| Crystal | Symmetry | Case | Functional | Lattice thermal conductivity (a) [W/(m K)] | Lattice thermal conductivity (b) [W/(m K)] | Lattice thermal conductivity (c) [W/(m K)] |
|---|---|---|---|---|---|---|
| Mn(SeO3)2 | P21/c | 600 K | r2SCAN+U | 7.5 | 3.4 | 5.6 |